At the DFT-r2SCAN level, the (010) surface of NdNiIn4 (Cmcm) shows a H₂O adsorption energy ΔE_ads in the molecular state from r2SCAN of -0.89 eV.

According to DFT-r2SCAN, the (2 1 0) face of MnNiAs (Pnma, No. 62) has a H₂O adsorption energy ΔE_ads in the molecular state from r2SCAN of -0.61 eV.